Simulation summary

crystal	symmetry	functional	result
Cu3 Mo3 Pt2	P-4m2, no. 115	DFT-PBEsol	conventional cell volume (Z = 1) 110.8 Å³
Br6 Pt1 Sn1	R3, no. 146	rev-vdW-DF2	conventional cell volume (hexagonal axes, 24 atoms) 736.3 Å³